{"compound": "NaFeO3", "space_group": "R-3", "method": "GGA-PBEsol", "unit cell volume (hexagonal axes) [Å³]": 327.2, "number of formula units Z": 6, "volume per atom [Å³]": 10.91}
{"compound": "Na2RaSnS4", "space_group": "No. 121", "method": "r²SCAN+rVV10", "unit cell volume (Z = 2) [Å³]": 431.7, "volume per atom [Å³]": 26.98}
{"compound": "Zr3Sn", "space_group": "I4/mmm", "method": "r²SCAN", "unit cell volume [Å³]": 358.2, "number of formula units Z": 4, "volume per atom [Å³]": 22.39}
{"compound": "lanthanum fluoride molybdate", "space_group": "No. 14", "method": "r²SCAN", "unit cell volume [Å³]": 449.1, "number of formula units Z": 4}
{"compound": "CdSnO2", "space_group": "Pmn21", "method": "rev-vdW-DF2", "unit cell volume (Z = 2) [Å³]": 126.2, "volume per atom [Å³]": 15.77}
{"compound": "InTi3S6", "space_group": "No. 12", "method": "r²SCAN+rVV10", "unit cell volume (20 atoms) [Å³]": 412.6}
{"compound": "CuNiSe2", "space_group": "No. 156", "method": "PET-OMat-S (machine-learned potential)", "unit cell volume (Z = 3) [Å³]": 226.0, "volume per atom [Å³]": 18.83}
{"compound": "NbAs", "space_group": "I41md", "method": "GGA-PBEsol", "unit cell volume (Z = 4) [Å³]": 137.2, "volume per atom [Å³]": 17.15}
{"compound": "lithium tetrahydrogallate", "space_group": "No. 63", "method": "r²SCAN", "unit cell volume [Å³]": 270.0, "number of formula units Z": 4, "volume per atom [Å³]": 11.25}
{"compound": "NaMn2SbSe", "space_group": "No. 107", "method": "r²SCAN+rVV10", "unit cell volume (Z = 2) [Å³]": 246.8}
{"compound": "CdCl2-type nickelous iodide", "method": "rev-vdW-DF2", "unit cell volume (hexagonal axes, Z = 3) [Å³]": 253.7}
{"compound": "Ni3AuSn2Bi", "space_group": "No. 1", "method": "GGA-PBEsol", "unit cell volume (7 atoms) [Å³]": 123.1}